Computed values

| Formula | Case | Functional | Surface energy [J/m2] |
|---|---|---|---|
| delta-Ni<sub>3</sub>Nb | (100) facet, Ni3Nb termination above Ni3Nb | r2SCAN | 2.4 |